DFT results

We ran r2SCAN+rVV10 on CuAu(101) on Si3N4(0001) (α-silicon nitride structure) and found that its film–substrate separation is 2.11 Å.
When Au (001) deposited on Sb2O3 (100) is calculated with r2SCAN+rVV10, the film–substrate separation is 2.10 Å.
We ran r2SCAN+rVV10 on Pt (111) deposited on Zr-ended SrZrO3 (101) and found that its film–substrate separation is 2.09 Å.
When W(110) on LaOBr(001) (matlockite structure) is calculated with r2SCAN+rVV10, the film–substrate separation is 2.60 Å.
When TiS3 monolayer supported on NbN (100) is calculated with r2SCAN+rVV10 (remark: the sheet didn't stay whole), the vertical separation dz at the interface is 2.60 Å, the work function Φ of the contact is 3.23 eV and the shift of the vacuum level caused by the 2D overlayer is 1.77 eV.
When RuAl (110) deposited on MoSi2 (001) is calculated with r2SCAN+rVV10, the film–substrate separation is 1.91 Å.
When Sr (111) deposited on Nb2O5 (111) is calculated with r2SCAN+rVV10, the film–substrate separation is 0.51 Å.
We ran r2SCAN+rVV10 on TiAl (101) deposited on Zr-ended CaZrO3 (010) and found that its film–substrate separation is 1.05 Å.
When TiAl(101) on GaN(10−10) (wurtzite structure) is calculated with r2SCAN+rVV10, the film–substrate separation is 2.05 Å.
When In (101) deposited on anatase-type TiO2 (101) is calculated with r2SCAN+rVV10, the film–substrate separation is 2.49 Å.
When Pd(001) on Na2O(111) (antifluorite structure) is calculated with r2SCAN+rVV10, the film–substrate separation is 2.59 Å.
When Pt (001) deposited on K-ended KMgF3 (001) is calculated with r2SCAN+rVV10, the film–substrate separation is 2.90 Å.